Simulation summary

Compound, Space group, Case, Functional, Electron effective mass [m₀]
InGeS3, C2/m, P = 1 GPa, SOGGA, 0.29
K6BaO4, P63mc, -, r2SCAN meta-GGA, 0.55